Simulation summary

r2SCAN + spin-orbit coupling gives holes in AgPdAuF6 in P42nm (remark: The undoped crystal's own electrons and holes change the coefficient by 10 μV/K or more up to 10¹⁸ per cm³ at 300 K, up to 10²⁰ at 600 K and up to 10²¹ at 900 K, and the second set's often at heavier doping and lower temperature too. Those values, of which some even have their sign reversed, hang on the gap, and on giving electrons and holes the same relaxation time. r2SCAN usually makes a gap too narrow. HSE06 gives these bands a gap of 1.04 eV; The holes are so heavy that they may hop rather than move in bands, which the calculation assumes) an absolute Seebeck coefficient S(T = 900 K) at doping level N = 1e+18 cm⁻³ of -268 μV/K, an absolute Seebeck coefficient S(T = 900 K) at doping level N = 1e+19 cm⁻³ of -261 μV/K, an absolute Seebeck coefficient S(T = 900 K) at doping level N = 1e+20 cm⁻³ of -158 μV/K and an absolute Seebeck coefficient S(T = 900 K) at doping level N = 1e+21 cm⁻³ of 220 μV/K.